Calculations on Y2Pd5Ag [Pbam] with r2SCAN yield a hull distance of 0.0 meV atom⁻¹, an E_coh per atom of 4.78 eV atom⁻¹, a Fermi-level density of states of 0.18 per eV per atom, a band value of the electronic specific heat coefficient of 3.28 mJ/(mol K²) and a volumetric mass density of 9.72 g/cm^3.